Simulation summary

We ran r²SCAN on the Sr-Rh-Sn compound SrRhSn₄ [Cmcm] and found that its states at the Fermi level is 0.41 per eV per atom. We ran HSE on ScAgCu2F8 [I-4] and found that its lattice constant a is 5.355 Å, its lattice constant c is 10.58 Å, its density is 4.727 g/cm³, its mean distance to the nearest neighbour is 1.961 Å, its shortest distance from Sc to its first shell of neighbours is 2.079 Å and its longest distance from Sc to its first shell of neighbours is 2.241 Å. We ran r²SCAN on Ag₂VPO₆ [C2/m] (+1% isotropic strain within the (010) plane) and found that its calculated smallest direct gap is 2.139 eV. We ran r2SCAN with HSE06 band edges on Sn on Ga's site in Ga2Si2O7 [P21/c] (in the growth that favours it most) and found that its formation energy with Fermi level in mid gap is 0.23 eV. We ran HSE on an Ag-for-Ge substitution in a-GeO₂ (remark: this method missed its lab check; a learned potential made the glass) and found that its standard deviation over sites of the vertical level above valence band (charge -2 to -1) is 0.48 eV. We ran r²SCAN on covellite CuS [P63/mmc] and found that its interband ε2 (3 eV) is 5.6 and its interband ε2 (5 eV) is 8.4. We ran r²SCAN on barium palladium hydride (Ba₂PdH₆) [Cmce] and found that its hole mass (along c) is 0.47 m_e, its hole mass (along b) is 0.48 m_e and its hole mass (along a) is 44 m_e. We ran r²SCAN on CsNaReH9 [Pnma] and found that its hole mass (along c) is 2.8 m_e, its hole mass (along b) is 3.4 m_e and its hole mass (along a) is 5.7 m_e. We ran HSE on the Pt-Ni-Cu compound PtNiCu₆ [P4/mmm] and found that its volume is 12.2 Å³/atom. We ran GGA-PBEsol on cubic MnZrF6 [Fm-3m] (+1% biaxial strain in the (001) plane, other dimensions held) and found that its magnetic moment is 0.62 μB/atom. We ran DD-RSH-CAM on interstitial O in bismuth silicon oxide [I23] and found that its transition level above valence band (+2/0) is 1.24 eV, its transition level below conduction band (+2/0) is 3.03 eV, its transition level above valence band (0/-1) is 2.01 eV, its transition level below conduction band (0/-1) is 2.26 eV, its transition level above valence band (-1/-2) is 2.28 eV and its transition level below conduction band (-1/-2) is 1.99 eV. When LaGeS [P4/nmm] is calculated with HSE, the formation energy is -1.50 eV/atom. We ran r2SCAN + spin-orbit coupling on the Fe-Pd compound FePd₂ [I4/mmm] and found that its spin magnetisation is 1.06 T. When I4/mmm In(110) on Pnma ZrGe(001), fit 2 is calculated with r2SCAN+rVV10, the work of separation is 1.60 J/m², the shortest distance across is 2.81 Å and the contact potential is 0.391 eV. When platinum bismuth antimonide (PtBiSb) [P2₁3] is calculated with HSE06, intrinsic part, bands filled at 300 K, the spin Hall conductivity in HSE06 is 120 ħ/e S/cm and the spin Hall conductivity in HSE06 with the spin along its own flow is 29 ħ/e S/cm. When F-43m AlSb(110) on F-43m ScNiSb(110) is calculated with r2SCAN+rVV10 with HSE06 band edges, the valence offset (film less substrate) is -0.868 eV and the conduction offset (film less substrate) is 0.326 eV.